DFT results

formula; symmetry; method; σ_abs/V for a small spherical nanoparticle in water at λ = 400–700 nm [μm²/μm³]; σ_abs/V for a small spherical nanoparticle in water at λ = 700–1350 nm [μm²/μm³]
La2GaSn8; P4/mmm; DFT (r2SCAN); 12; 2.7
La4GePS2; P2/m; r2SCAN+rVV10; 13; 9.1
HfTiGe; P-62m; DFT (r2SCAN); 16; 3.9
Eu5Bi3; P6_3/mcm; r2SCAN+rVV10; 12; 4.6
TbCuAs2; P4/nmm; DFT (r2SCAN); 16; 6.2
Y2GaSi2; Immm; DFT (r2SCAN); 13; 4.8
Ba2Sc2Sb2As; I4/mmm; r2SCAN+rVV10; 13; 4.9
Ca2Pd3As5; Ibam; DFT (r2SCAN); 18; 5.4
Sc2Mg3Ag4; P-3m1; DFT (r2SCAN); 26; 5.5
YGaI; P-3m1; r2SCAN+rVV10; 16; 3.1
Y3Ru3Al; Cmcm; DFT (r2SCAN); 14; 4.1
Sm2Zn17; R-3m; DFT (r2SCAN); 8.8; 4.3